DFT results

According to DFT-r2SCAN, TiTa2NbC4 (P2/m) has a wavelength of the dip in reflectivity of 480 nm and a reflectivity at the bottom of the spectral dip of 31 %. At the DFT-r2SCAN level, HfCuAl2 (Cmcm) shows a wavelength of the dip in reflectivity of 520 nm and a reflectivity at the bottom of the spectral dip of 45 %. At the DFT-r2SCAN level, ScZrFeCo (P4mm) shows a wavelength of the dip in reflectivity of 520 nm and a reflectivity at the bottom of the spectral dip of 47 %. According to DFT-r2SCAN, Ru2CrV5 (I4/mmm) has a wavelength of the dip in reflectivity of 650 nm and a reflectivity at the bottom of the spectral dip of 58 %. At the DFT-r2SCAN level, InPt2Se3 (P-3m1) shows a wavelength of the dip in reflectivity of 500 nm and a reflectivity at the bottom of the spectral dip of 44 %. At the DFT-r2SCAN level, Y3Cu4Si2 (P-62m) shows a wavelength of the dip in reflectivity of 580 nm and a reflectivity at the bottom of the spectral dip of 44 %. According to DFT-r2SCAN, Al6PdCa2 (P-3m1) has a wavelength of the dip in reflectivity of 530 nm and a reflectivity at the bottom of the spectral dip of 58 %. According to DFT-r2SCAN, Ga4CuRh3Y2 (P-4m2) has a wavelength of the dip in reflectivity of 520 nm and a reflectivity at the bottom of the spectral dip of 48 %. According to DFT-r2SCAN, Mo5V6As (Immm) has a wavelength of the dip in reflectivity of 520 nm and a reflectivity at the bottom of the spectral dip of 58 %. According to DFT-r2SCAN, AuPd4Y (F-43m) has a wavelength of the dip in reflectivity of 500 nm and a reflectivity at the bottom of the spectral dip of 56 %. According to DFT-r2SCAN, Hf2RhCu3 (P4mm) has a wavelength of the dip in reflectivity of 720 nm and a reflectivity at the bottom of the spectral dip of 42 %. According to DFT-r2SCAN, Hf2ScSb (Cmcm) has a wavelength of the dip in reflectivity of 520 nm and a reflectivity at the bottom of the spectral dip of 41 %. According to r2SCAN+rVV10, BaAu2SnSb (I-4m2) has a wavelength of the dip in reflectivity of 440 nm and a reflectivity at the bottom of the spectral dip of 41 %. At the DFT-r2SCAN level, Y5Si3C (P6_3/mcm) shows a wavelength of the dip in reflectivity of 690 nm and a reflectivity at the bottom of the spectral dip of 41 %. According to DFT-r2SCAN, AuIrCa6Sr2 (Fm-3m) has a wavelength of the dip in reflectivity of 550 nm and a reflectivity at the bottom of the spectral dip of 47 %. According to DFT-r2SCAN, Sc3BSb (Pm-3m) has a wavelength of the dip in reflectivity of 480 nm and a reflectivity at the bottom of the spectral dip of 39 %.